First-principles data

* orthorhombic Mg4NiGa3 (Pmm2): r²SCAN reflection dip wavelength λ_dip 550 nm, reflectance at the dip minimum 63 %
* Ti4CP2N (P-3m1): r²SCAN reflection dip wavelength λ_dip 660 nm, reflectance at the dip minimum 49 %
* hexagonal Ta2GeC (P6_3/mmc): r²SCAN reflection dip wavelength λ_dip 440 nm, reflectance at the dip minimum 47 %
* cubic SrCaSn4 (F-43m): r²SCAN reflection dip wavelength λ_dip 420 nm, reflectance at the dip minimum 50 %
* Sc2Ag8Zn (C2/m): r²SCAN reflection dip wavelength λ_dip 460 nm, reflectance at the dip minimum 47 %
* rhombohedral MgTi2Pd4Zn (R-3m): r²SCAN reflection dip wavelength λ_dip 390 nm, reflectance at the dip minimum 39 %
* cubic TiNbMoAl (F-43m): r²SCAN reflection dip wavelength λ_dip 600 nm, reflectance at the dip minimum 52 %
* orthorhombic Mg8Pt2Cu (Immm): r²SCAN reflection dip wavelength λ_dip 560 nm, reflectance at the dip minimum 59 %
* Cs3Ag2BaBr9 (P-3m1): r2SCAN+rVV10 reflection dip wavelength λ_dip 530 nm, reflectance at the dip minimum 1 %
* orthorhombic NiCuGa6 (Cmmm): r²SCAN reflection dip wavelength λ_dip 670 nm, reflectance at the dip minimum 66 %
* hexagonal Hf6BSb2 (P-62m): r²SCAN reflection dip wavelength λ_dip 390 nm, reflectance at the dip minimum 38 %
* tetragonal Hf5AlPb2 (I4/mcm): r²SCAN reflection dip wavelength λ_dip 530 nm, reflectance at the dip minimum 42 %
* Ta4AuGaC2 (P-6m2): r²SCAN reflection dip wavelength λ_dip 420 nm, reflectance at the dip minimum 44 %
* hexagonal Sc2AlN (P6_3/mmc): r²SCAN reflection dip wavelength λ_dip 600 nm, reflectance at the dip minimum 41 %
* MgHfZr (I4mm): r²SCAN reflection dip wavelength λ_dip 460 nm, reflectance at the dip minimum 54 %
* tetragonal La3MgIn2 (P4/mmm): r²SCAN reflection dip wavelength λ_dip 630 nm, reflectance at the dip minimum 54 %
* hexagonal Sc3Zn2In3 (P-62m): r²SCAN reflection dip wavelength λ_dip 440 nm, reflectance at the dip minimum 43 %
* Sr5CaZn6 (Cmmm): r²SCAN reflection dip wavelength λ_dip 690 nm, reflectance at the dip minimum 56 %
* monoclinic La4PTe2Se (P2/m): r2SCAN+rVV10 reflection dip wavelength λ_dip 650 nm, reflectance at the dip minimum 11 %
* hexagonal Hf4ZnGaC2 (P-6m2): r²SCAN reflection dip wavelength λ_dip 540 nm, reflectance at the dip minimum 37 %
* hexagonal NbPdCu (P-6m2): r²SCAN reflection dip wavelength λ_dip 600 nm, reflectance at the dip minimum 52 %
* hexagonal CaCuSn (P-6m2): r²SCAN reflection dip wavelength λ_dip 600 nm, reflectance at the dip minimum 40 %
* trigonal La2Pd3AuSn2 (P3m1): r²SCAN reflection dip wavelength λ_dip 460 nm, reflectance at the dip minimum 35 %
* HfZrCu (P4/mmm): r²SCAN reflection dip wavelength λ_dip 560 nm, reflectance at the dip minimum 52 %